Computed values

1. Cs₂CmF₆ (space group P3̄m1): r²SCAN distance to the convex hull 3 meV/atom, crystal binding energy relative to isolated atoms 4.48 eV atom⁻¹, crystal density 5.62 g/cc, M_tot 6 μB per formula unit, formation energy E_f calculated with spin–orbit coupling (SOC) -3.356 eV atom⁻¹